First-principles data

Formula & Symmetry & Theory & Result \\
\hline
Ba3ZnB5O10(PO4) & Pmn21 & r²SCAN+rVV10 & cell volume V (48 atoms) 594.7 Å³; volume per atom 12.39 Å³ \\
Ag3Ir2 & No. 166 & r²SCAN+rVV10 & cell volume V (hexagonal axes) 232.9 Å³; number of formula units Z 3 \\
Lu2SbSe3I3 & No. 8 & rev-vdW-DF2 & cell volume V (18 atoms) 607.5 Å³ \\
V2MnCuS7 & No. 5 & DFT (PBEsol) & cell volume V 426.9 Å³; number of formula units Z 2; volume per atom 19.40 Å³ \\
PtSbSe3 & No. 12 & rev-vdW-DF2 & cell volume V 460.7 Å³; number of formula units Z 4 \\
InHF2 & P4/mmm & PET-MAD-S 1.6 (machine-learned potential) & cell volume V 64.73 Å³; number of formula units Z 1 \\
Hf2SSe3 & No. 2 & r²SCAN+rVV10 & cell volume V 302.6 Å³; number of formula units Z 2 \\
HgV2O6 & C2/m & PET-OMat-S (machine-learned potential) & cell volume V (Z = 2) 281.5 Å³ \\
GaInTiHf & No. 99 & r2SCAN meta-GGA & cell volume V 73.83 Å³; number of formula units Z 1 \\
NiP8 & No. 12 & r2SCAN meta-GGA & cell volume V (36 atoms) 649.1 Å³ \\
matlockite-type SrClF & P4/nmm & r2SCAN meta-GGA & cell volume V 118.7 Å³; number of formula units Z 2 \\
ordered ZrS1.75Se0.25 & No. 156 & PBE+D3(BJ) & cell volume V (12 atoms) 265.3 Å³ \\
Be15Ni2Hf2 & No. 166 & r2SCAN meta-GGA & cell volume V (hexagonal axes) 540.9 Å³; number of atoms in the cell 57 \\
SmNa3Cl6 & No. 146 & r²SCAN+rVV10 & cell volume V (hexagonal axes) 778.2 Å³; number of formula units Z 3 \\
TiTlCsCl5Br & No. 44 & SevenNet-0 (machine-learned potential) & cell volume V (Z = 2) 586.1 Å³ \\
TlZnP & No. 198 & r2SCAN meta-GGA & cell volume V 278.3 Å³; number of atoms in the cell 12 \\
Ag4Pd5 & No. 139 & HSE06 hybrid DFT & cell volume V 288.6 Å³; number of atoms in the cell 18 \\
AlIn2Se2P2 & C2/m & r2SCAN meta-GGA & cell volume V (Z = 2) 310.0 Å³ \\
CdSrSi & No. 194 & r2SCAN meta-GGA & cell volume V (Z = 2) 159.3 Å³; volume per atom 26.55 Å³ \\
Ba4AsTe2I & No. 139 & mBEEF & cell volume V 700.8 Å³; number of atoms in the cell 16; volume per atom 43.80 Å³ \\
Na4Se2S & No. 132 & r2SCAN meta-GGA & cell volume V 324.7 Å³; number of atoms in the cell 14 \\
In3SbTe2 & No. 71 & r²SCAN+SOC & cell volume V 352.9 Å³; number of atoms in the cell 12 \\
Pd2LuSb & No. 225 & r2SCAN meta-GGA & cell volume V 300.2 Å³; number of atoms in the cell 16 \\
ZrTiTe4 & P2/m & r²SCAN+D3(BJ) & cell volume V (6 atoms) 172.9 Å³ \\